## Cs3NdO8P2 (P2_1/m, monoclinic)
DFT-r2SCAN results
remark: 4f moments left out
total magnetic moment per formula unit: 0.00 μB

## O4TaTi (Cmmm, orthorhombic)
DFT-r2SCAN results
net magnetisation: 0.81 μB per formula unit

## Rb2PdBr4 (rubidium tetrabromopalladate(II)) (P4/mmm, tetragonal)
r²SCAN+rVV10 results
net magnetic moment: 0.00 μB/formula unit

## Ga3S4 (R-3m, rhombohedral)
r²SCAN+rVV10 results
magnetic moment per formula unit: 0.00 μB

## FePd3 (I4/mmm, tetragonal)
DFT-PBEsol results
total magnetic moment: 4.05 μB/formula unit

## F6NiV (R-3, rhombohedral)
PBEsol+SOC results
remark: not the ground state
magnetic moment: 2.90 μB per formula unit

## MnS2 (manganese disulphide) (Fmm2, orthorhombic)
r²SCAN+D3(BJ) results
remark: another spin order may be lower
net magnetisation: 2.09 μB per formula unit

## BiFe3O6 (R-3, rhombohedral)
r²SCAN+U+rVV10 results
magnetic moment: 0.00 μB per formula unit

## NaVO3 (R-3c)
DFT-r2SCAN results
total spin moment: 0.00 μB/formula unit

## C2Co6GaMg (Fm-3m, cubic)
DFT-r2SCAN results
net magnetic moment: 5.19 μB/formula unit

## GeBrCl (R-3)
r²SCAN+rVV10 results
magnetic moment: 0.00 μB/formula unit

## HfIrMnRh (F-43m, cubic)
SOGGA11 results
net magnetic moment: 4.79 μB/formula unit

## Co3O4Sr (Cmmm, orthorhombic)
DFT-r2SCAN results
remark: doubtful; another spin order may be lower
net magnetic moment: 5.00 μB/formula unit

## NiRuSc2 (Fm-3m, cubic)
DFT-r2SCAN results
remark: the magnetic order is undecided
magnetic moment: 0.18 μB per formula unit

## Fe8MnPd3 (Pmmm, orthorhombic)
PBEsol+SOC results
remark: another spin order may be lower
net magnetisation: 26.27 μB per formula unit

## FeO6Sr2Ta (Fm-3m, cubic)
r²SCAN+SOC results
remark: other calculations of this phase find no net moment
total spin moment: 5.00 μB/formula unit

## BaCaO6RuSr (F-43m, cubic)
DFT (LDA) results
remark: not the ground state
net moment: 0.01 μB/formula unit

## KLiO (I4/mmm, tetragonal)
r²SCAN+rVV10 results
net magnetic moment: 0.00 μB/formula unit

## Co5Ge4Ni2 (P3m1, trigonal)
DFT-r2SCAN results
remark: another spin order may be lower
total spin moment: 6.18 μB per formula unit

## S4TiV (C2/m, monoclinic)
r²SCAN+rVV10 results
remark: the magnetic order is undecided
magnetic moment per formula unit: 1.03 μB

## In3Mg2Zr (P4/mmm, tetragonal)
DFT-r2SCAN results
net magnetic moment: 0.00 μB/formula unit

## InGaTe2 (Pbca)
DFT-r2SCAN results
net magnetic moment: 0.00 μB per formula unit

## GeMn2NdSi (I4mm, tetragonal)
DFT-r2SCAN results
remark: 4f moments left out
magnetic moment: 0.00 μB/formula unit

## GeO6Ti2 (Ibam, orthorhombic)
DFT-r2SCAN results
total magnetic moment: 0.00 μB/formula unit

## alpha-germanium(II) telluride (R3m, rhombohedral)
r²SCAN+D4 results
magnetic moment per formula unit: 0.00 μB

## Cu4La3Pt4 (Immm, orthorhombic)
DFT-r2SCAN results
total spin moment per formula unit: 0.00 μB

## Al2OSc4 (I4/mmm, tetragonal)
DFT-r2SCAN results
total magnetic moment: 0.00 μB per formula unit

## LuPtP (P-6m2)
DFT-r2SCAN results
magnetic moment: 0.00 μB/formula unit

## MnPd5 (Cmmm)
vdW-DF-C09 results
net magnetic moment per f.u.: 4.83 μB

## LaTe3Y (Cmcm, orthorhombic)
DFT-HSE06 results
total magnetic moment: 0.00 μB per formula unit

## Heusler GaMn2V (Fm-3m, cubic)
DFT-PBEsol results
magnetic moment: 1.94 μB/formula unit

## Cu6NiS7 (P3m1, trigonal)
DFT-r2SCAN results
total spin moment: 0.00 μB per formula unit